crystal  symmetry  functional  remark  result
ZnCa$_2$P$_2$  #36  HSE06+SOC  -  undoped conductivity over relaxation time (900 K) 0.00016 ×10¹⁸ per Ω m s
Ag$_3$P$_{11}$  #8  HSE06+SOC  -  undoped conductivity over relaxation time (best conducting, 900 K) 0.0015 ×10¹⁸ per Ω m s; undoped conductivity over relaxation time (second, 900 K) 0.00093 ×10¹⁸ per Ω m s; undoped conductivity over relaxation time (third, 900 K) 0.00065 ×10¹⁸ per Ω m s
Ti$_2$ZrN$_4$  #63  r²SCAN+SOC  The undoped crystal's own electrons and holes change the coefficient by 10 μV/K or more up to 10²¹ per cm³ at 300 K, up to 10²¹ at 600 K and up to 10²¹ at 900 K, and the second set's often at heavier doping and lower temperature too. Those values hang on the overlap, and on giving electrons and holes the same relaxation time. r2SCAN can close a real gap. HSE06 gives these bands no gap  undoped conductivity over relaxation time (c, 300 K) 47 ×10¹⁸ per Ω m s; undoped conductivity over relaxation time (c, 600 K) 46 ×10¹⁸ per Ω m s; undoped conductivity over relaxation time (c, 900 K) 46 ×10¹⁸ per Ω m s
beta-BiKS$_2$  -  HSE06+SOC  -  undoped conductivity over relaxation time (900 K) 0.0017 ×10¹⁸ per Ω m s
PdNi$_3$TiZrHfAs$_4$  #6  HSE06+SOC  -  undoped conductivity over relaxation time (best conducting, 300 K) 29 ×10¹⁸ per Ω m s; undoped conductivity over relaxation time (best conducting, 600 K) 32 ×10¹⁸ per Ω m s; undoped conductivity over relaxation time (best conducting, 900 K) 38 ×10¹⁸ per Ω m s; undoped conductivity over relaxation time (second, 300 K) 15 ×10¹⁸ per Ω m s; undoped conductivity over relaxation time (second, 600 K) 17 ×10¹⁸ per Ω m s; undoped conductivity over relaxation time (second, 900 K) 19 ×10¹⁸ per Ω m s
Cd$_2$Hg$_2$MgSe$_5$  #119  r²SCAN+SOC  The undoped crystal's own electrons and holes change the coefficient by 10 μV/K or more up to 10¹⁸ per cm³ at 600 K and up to 10¹⁹ at 900 K, and the second set's often at heavier doping and lower temperature too. Those values, of which some even have their sign reversed, hang on the gap, and on giving electrons and holes the same relaxation time. r2SCAN usually makes a gap too narrow. HSE06 gives these bands a gap of 0.87 eV  undoped conductivity over relaxation time (a, 300 K) 0.00021 ×10¹⁸ per Ω m s; undoped conductivity over relaxation time (a, 600 K) 0.050 ×10¹⁸ per Ω m s; undoped conductivity over relaxation time (a, 900 K) 0.37 ×10¹⁸ per Ω m s; undoped conductivity over relaxation time (c, 300 K) 0.00016 ×10¹⁸ per Ω m s; undoped conductivity over relaxation time (c, 600 K) 0.038 ×10¹⁸ per Ω m s; undoped conductivity over relaxation time (c, 900 K) 0.27 ×10¹⁸ per Ω m s
SnHg$_2$Se$_4$  #82  HSE06+SOC  -  undoped conductivity over relaxation time (600 K) 0.00041 ×10¹⁸ per Ω m s; undoped conductivity over relaxation time (900 K) 0.016 ×10¹⁸ per Ω m s
Nd2Zn6Ge3  P-62m  r²SCAN+SOC  The undoped crystal's own electrons and holes change the coefficient by 10 μV/K or more up to 10²⁰ per cm³ at 300 K, up to 10²¹ at 600 K and up to 10²¹ at 900 K, and the second set's often at heavier doping and lower temperature too. Those values, of which some even have their sign reversed, hang on the overlap, and on giving electrons and holes the same relaxation time. r2SCAN can close a real gap  undoped conductivity over relaxation time (a, 300 K) 56 ×10¹⁸ per Ω m s; undoped conductivity over relaxation time (a, 600 K) 59 ×10¹⁸ per Ω m s; undoped conductivity over relaxation time (a, 900 K) 64 ×10¹⁸ per Ω m s; undoped conductivity over relaxation time (c, 300 K) 90 ×10¹⁸ per Ω m s; undoped conductivity over relaxation time (c, 600 K) 96 ×10¹⁸ per Ω m s; undoped conductivity over relaxation time (c, 900 K) 100 ×10¹⁸ per Ω m s
Rh$_2$NbYSb$_2$  #31  HSE06+SOC  -  undoped conductivity over relaxation time (600 K) 0.00015 ×10¹⁸ per Ω m s; undoped conductivity over relaxation time (900 K) 0.0093 ×10¹⁸ per Ω m s
Bi2S3  R-3c  r²SCAN+SOC  The undoped crystal's own electrons and holes change the coefficient by 10 μV/K or more up to 10¹⁸ per cm³ at 600 K and up to 10¹⁹ at 900 K, and the second set's often at heavier doping and lower temperature too. Those values hang on the gap, and on giving electrons and holes the same relaxation time. r2SCAN usually makes a gap too narrow. HSE06 gives these bands a gap of 0.86 eV  undoped conductivity over relaxation time (600 K) 0.017 ×10¹⁸ per Ω m s; undoped conductivity over relaxation time (900 K) 0.24 ×10¹⁸ per Ω m s
Pd$_2$Ni$_2$Zr$_3$Sb$_4$  #6  r²SCAN+SOC  The undoped crystal's own electrons and holes change the coefficient by 10 μV/K or more up to 10²¹ per cm³ at 300 K, up to 10²¹ at 600 K and up to 10²¹ at 900 K, and the second set's often at heavier doping and lower temperature too. Those values, of which some even have their sign reversed, hang on the overlap, and on giving electrons and holes the same relaxation time. HSE06 gives these bands no gap  undoped conductivity over relaxation time (third, 300 K) 13 ×10¹⁸ per Ω m s; undoped conductivity over relaxation time (third, 600 K) 15 ×10¹⁸ per Ω m s; undoped conductivity over relaxation time (third, 900 K) 17 ×10¹⁸ per Ω m s
Pb6S5  C2/m  HSE06+SOC  -  undoped conductivity over relaxation time (best conducting, 300 K) 40 ×10¹⁸ per Ω m s; undoped conductivity over relaxation time (best conducting, 600 K) 52 ×10¹⁸ per Ω m s; undoped conductivity over relaxation time (best conducting, 900 K) 68 ×10¹⁸ per Ω m s; undoped conductivity over relaxation time (second, 300 K) 31 ×10¹⁸ per Ω m s; undoped conductivity over relaxation time (second, 600 K) 37 ×10¹⁸ per Ω m s; undoped conductivity over relaxation time (second, 900 K) 44 ×10¹⁸ per Ω m s
ScSbS$_3$  #11  HSE06+SOC  -  undoped conductivity over relaxation time (600 K) 1.5e-05 ×10¹⁸ per Ω m s; undoped conductivity over relaxation time (900 K) 0.0018 ×10¹⁸ per Ω m s
chalcopyrite SnBeP$_2$  -  HSE06+SOC  -  undoped conductivity over relaxation time (a, 900 K) 0.00053 ×10¹⁸ per Ω m s; undoped conductivity over relaxation time (c, 900 K) 0.00024 ×10¹⁸ per Ω m s
AgErGe  #189  HSE06  -  undoped conductivity over relaxation time (a, 300 K) 16 ×10¹⁸ per Ω m s; undoped conductivity over relaxation time (a, 600 K) 18 ×10¹⁸ per Ω m s; undoped conductivity over relaxation time (a, 900 K) 22 ×10¹⁸ per Ω m s; undoped conductivity over relaxation time (c, 300 K) 78 ×10¹⁸ per Ω m s; undoped conductivity over relaxation time (c, 600 K) 82 ×10¹⁸ per Ω m s; undoped conductivity over relaxation time (c, 900 K) 89 ×10¹⁸ per Ω m s
cubic SnCa$_2$  -  r²SCAN+SOC  The undoped crystal's own electrons and holes change the coefficient by 10 μV/K or more up to 10¹⁸ per cm³ at 600 K and up to 10²⁰ at 900 K, and the second set's often at heavier doping and lower temperature too. Those values, of which some even have their sign reversed, hang on the gap, and on giving electrons and holes the same relaxation time. r2SCAN usually makes a gap too narrow. HSE06 gives these bands a gap of 0.93 eV  undoped conductivity over relaxation time (600 K) 0.0092 ×10¹⁸ per Ω m s; undoped conductivity over relaxation time (900 K) 0.22 ×10¹⁸ per Ω m s
Cu$_4$SiP$_8$  #88  HSE06+SOC  -  undoped conductivity over relaxation time (a, 900 K) 0.00011 ×10¹⁸ per Ω m s; undoped conductivity over relaxation time (c, 900 K) 0.00011 ×10¹⁸ per Ω m s
SnGa$_4$Sb$_2$Te  #121  HSE06+SOC  -  undoped conductivity over relaxation time (600 K) 0.0056 ×10¹⁸ per Ω m s; undoped conductivity over relaxation time (900 K) 0.094 ×10¹⁸ per Ω m s
Pb6Se5  C2/m  r²SCAN+SOC  The undoped crystal's own electrons and holes change the coefficient by 10 μV/K or more up to 10²⁰ per cm³ at 300 K, up to 10²¹ at 600 K and up to 10²¹ at 900 K, and the second set's often at heavier doping and lower temperature too. Those values, of which some even have their sign reversed, hang on the overlap, and on giving electrons and holes the same relaxation time. r2SCAN can close a real gap. HSE06 gives these bands no gap  undoped conductivity over relaxation time (300 K) 46 ×10¹⁸ per Ω m s; undoped conductivity over relaxation time (600 K) 54 ×10¹⁸ per Ω m s; undoped conductivity over relaxation time (900 K) 62 ×10¹⁸ per Ω m s
Ru2NbAl  Fm-3m  r²SCAN+SOC  The undoped crystal's own electrons and holes change the coefficient by 10 μV/K or more up to 10²⁰ per cm³ at 300 K, up to 10²⁰ at 600 K and up to 10²⁰ at 900 K, and the second set's often at heavier doping and lower temperature too. Those values hang on the overlap, and on giving electrons and holes the same relaxation time. HSE06 gives these bands a gap of 0.19 eV  undoped conductivity over relaxation time (300 K) 16 ×10¹⁸ per Ω m s; undoped conductivity over relaxation time (600 K) 20 ×10¹⁸ per Ω m s; undoped conductivity over relaxation time (900 K) 26 ×10¹⁸ per Ω m s
Pb3Ti2O7  I4/mmm  r²SCAN+SOC  -  undoped conductivity over relaxation time (900 K) 0.00019 ×10¹⁸ per Ω m s
gamma-In2Se3  P61  r²SCAN+SOC  -  undoped conductivity over relaxation time (a, 900 K) 0.00076 ×10¹⁸ per Ω m s
OsSi2  C2/m  HSE06+SOC  -  undoped conductivity over relaxation time (best conducting, 300 K) 0.081 ×10¹⁸ per Ω m s; undoped conductivity over relaxation time (best conducting, 600 K) 2.1 ×10¹⁸ per Ω m s; undoped conductivity over relaxation time (best conducting, 900 K) 7.6 ×10¹⁸ per Ω m s; undoped conductivity over relaxation time (second, 300 K) 0.034 ×10¹⁸ per Ω m s; undoped conductivity over relaxation time (second, 600 K) 0.91 ×10¹⁸ per Ω m s; undoped conductivity over relaxation time (second, 900 K) 3.3 ×10¹⁸ per Ω m s
PtS$_2$  #166  r²SCAN+SOC  The undoped crystal's own electrons and holes change the coefficient by 10 μV/K or more up to 10¹⁸ per cm³ at 900 K, and the second set's often at heavier doping and lower temperature too. Those values hang on the gap, and on giving electrons and holes the same relaxation time. r2SCAN usually makes a gap too narrow. HSE06 gives these bands a gap of 2.11 eV  undoped conductivity over relaxation time (900 K) 0.0030 ×10¹⁸ per Ω m s
InSiP$_3$  #62  r²SCAN+SOC  The undoped crystal's own electrons and holes change the coefficient by 10 μV/K or more up to 10¹⁸ per cm³ at 300 K, up to 10¹⁹ at 600 K and up to 10²⁰ at 900 K, and the second set's often at heavier doping and lower temperature too. Those values, of which some even have their sign reversed, hang on the gap, and on giving electrons and holes the same relaxation time. r2SCAN usually makes a gap too narrow. HSE06 gives these bands a gap of 0.50 eV  undoped conductivity over relaxation time (a, 300 K) 0.088 ×10¹⁸ per Ω m s; undoped conductivity over relaxation time (a, 600 K) 1.3 ×10¹⁸ per Ω m s; undoped conductivity over relaxation time (a, 900 K) 3.9 ×10¹⁸ per Ω m s; undoped conductivity over relaxation time (b, 300 K) 0.044 ×10¹⁸ per Ω m s; undoped conductivity over relaxation time (b, 600 K) 0.61 ×10¹⁸ per Ω m s; undoped conductivity over relaxation time (b, 900 K) 1.9 ×10¹⁸ per Ω m s
Zn$_5$TeSe$_4$  #160  r²SCAN+SOC  The undoped crystal's own electrons and holes change the coefficient by 10 μV/K or more up to 10¹⁸ per cm³ at 900 K, and the second set's often at heavier doping and lower temperature too. Those values hang on the gap, and on giving electrons and holes the same relaxation time. r2SCAN usually makes a gap too narrow. HSE06 gives these bands a gap of 1.17 eV  undoped conductivity over relaxation time (a, 600 K) 0.0030 ×10¹⁸ per Ω m s; undoped conductivity over relaxation time (a, 900 K) 0.048 ×10¹⁸ per Ω m s; undoped conductivity over relaxation time (c, 600 K) 0.0019 ×10¹⁸ per Ω m s; undoped conductivity over relaxation time (c, 900 K) 0.032 ×10¹⁸ per Ω m s
ZnCd$_3$O$_4$  #65  r²SCAN+SOC  The undoped crystal's own electrons and holes change the coefficient by 10 μV/K or more up to 10¹⁹ per cm³ at 300 K, up to 10²⁰ at 600 K and up to 10²⁰ at 900 K, and the second set's often at heavier doping and lower temperature too. Those values, of which some even have their sign reversed, hang on the gap, and on giving electrons and holes the same relaxation time. r2SCAN usually makes a gap too narrow. HSE06 gives these bands a gap of 0.92 eV  undoped conductivity over relaxation time (300 K) 0.27 ×10¹⁸ per Ω m s; undoped conductivity over relaxation time (600 K) 1.9 ×10¹⁸ per Ω m s; undoped conductivity over relaxation time (900 K) 4.7 ×10¹⁸ per Ω m s
CrVO4-type TlPO$_4$  -  r²SCAN+SOC  -  undoped conductivity over relaxation time (a, 900 K) 0.00089 ×10¹⁸ per Ω m s; undoped conductivity over relaxation time (b, 900 K) 0.0010 ×10¹⁸ per Ω m s; undoped conductivity over relaxation time (c, 900 K) 0.0010 ×10¹⁸ per Ω m s
Mo$_2$Sr$_5$N$_7$  #2  r²SCAN+SOC  The undoped crystal's own electrons and holes change the coefficient by 10 μV/K or more up to 10¹⁸ per cm³ at 900 K, and the second set's often at heavier doping and lower temperature too. Those values hang on the gap, and on giving electrons and holes the same relaxation time. r2SCAN usually makes a gap too narrow. HSE06 gives these bands a gap of 2.09 eV; The holes are so heavy that they may hop rather than move in bands, which the calculation assumes  undoped conductivity over relaxation time (900 K) 0.00097 ×10¹⁸ per Ω m s
Bi$_2$OS$_2$  #36  r²SCAN+SOC  The undoped crystal's own electrons and holes change the coefficient by 10 μV/K or more up to 10¹⁸ per cm³ at 900 K, and the second set's often at heavier doping and lower temperature too. Those values hang on the gap, and on giving electrons and holes the same relaxation time. r2SCAN usually makes a gap too narrow. HSE06 gives these bands a gap of 1.29 eV  undoped conductivity over relaxation time (a, 600 K) 0.00026 ×10¹⁸ per Ω m s; undoped conductivity over relaxation time (a, 900 K) 0.012 ×10¹⁸ per Ω m s; undoped conductivity over relaxation time (b, 600 K) 0.00031 ×10¹⁸ per Ω m s; undoped conductivity over relaxation time (b, 900 K) 0.014 ×10¹⁸ per Ω m s; undoped conductivity over relaxation time (c, 600 K) 0.00017 ×10¹⁸ per Ω m s; undoped conductivity over relaxation time (c, 900 K) 0.0077 ×10¹⁸ per Ω m s
ZnWN2  P63mc  HSE06+SOC  -  undoped conductivity over relaxation time (a, 300 K) 0.0016 ×10¹⁸ per Ω m s; undoped conductivity over relaxation time (a, 600 K) 0.14 ×10¹⁸ per Ω m s; undoped conductivity over relaxation time (a, 900 K) 0.83 ×10¹⁸ per Ω m s; undoped conductivity over relaxation time (c, 300 K) 0.0030 ×10¹⁸ per Ω m s; undoped conductivity over relaxation time (c, 600 K) 0.25 ×10¹⁸ per Ω m s; undoped conductivity over relaxation time (c, 900 K) 1.4 ×10¹⁸ per Ω m s
In$_3$BiS$_6$  #11  r²SCAN+SOC  -  undoped conductivity over relaxation time (best conducting, 900 K) 0.00091 ×10¹⁸ per Ω m s